formula; space group; functional; main component V_zz of the EFG tensor at Zr [×10²¹ V/m²]; η of the EFG at Zr; Zr NQCC (absolute value) [MHz]; highest ν_NQR(Zr) [MHz]; main component V_zz of the EFG tensor at Ti [×10²¹ V/m²]; η of the EFG at Ti
ZrTiIr2; P4/mmm; DFT (r2SCAN); -6.14; 0.00; 26.1; 7.84; 0.97; 0.00